Compound & Space group & Case & Theory & Result \\
\hline
Tl3AgMg2F9 & #12 & - & r2SCAN & magnitude of m_s(Ag) with SOC 0.58 μ_B \\
Au2InBi & R-3m & - & r2SCAN & n(Bi 6s) per atom summed over filled states 1.9; centre of gravity of the occupied Bi 6s states with respect to the Fermi energy -10.96 eV; n(Bi 6p) per atom summed over filled states 3.1; centre of gravity of the occupied Bi 6p states with respect to the Fermi energy -3.20 eV \\
Ba2Al7Si & #115 & (111) surface & r2SCAN & work function Φ 3.6 eV \\
TiRhPtAu & #47 & with the lattice vectors of ZrRhPtAu & WC+SOC & mean Fermi velocity ⟨v_F⟩ 2.146 10⁵ m/s \\